Simulation summary

Q: What does r2SCAN give for Pa₂O₄S (R-3m)?
A: The in-plane (ab) hole effective mass is 0.68 mₑ and the mh* along c is 5.5 mₑ.

Task: estimate the r2SCAN+rVV10 result for Cs₂RbAs (P6₃/mmc).
Answer: in-plane (ab) hole effective mass 1.9 mₑ and mh* along c 1.7 mₑ

Task: estimate the r2SCAN result for La₆CrO₁₂ (R-3).
Answer: in-plane (ab) hole effective mass 4.7 mₑ and mh* along c 6.1 mₑ

Task: estimate the r2SCAN+rVV10 result for AsPS3 (Ima2).
Answer: m*h,b 0.78 mₑ, hole effective mass along the a axis 1.0 mₑ and mh* along c 1.8 mₑ

Q: What does r2SCAN+rVV10 give for K2Tl3GaBr6 (C2/m)?
A: The mh* along c is 0.43 mₑ, the m*h,b is 0.49 mₑ and the hole effective mass along a* is 27 mₑ.

Task: estimate the r2SCAN+rVV10 result for C₈H₅F₂N₃S (P2₁/c).
Answer: m*h,b 5.9 mₑ and mh at 2° to the (001) plane normal 39 mₑ

Q: What does r2SCAN+rVV10 give for Cs₂Li₄BiSb (Pmm2)?
A: The hole effective mass along the a axis is 0.18 mₑ, the m*h,b is 0.70 mₑ and the mh* along c is 22 mₑ.

Task: estimate the r2SCAN+rVV10 result for AuInCl₄ (I-4).
Answer: in-plane (ab) hole effective mass 4.1 mₑ and mh* along c 42 mₑ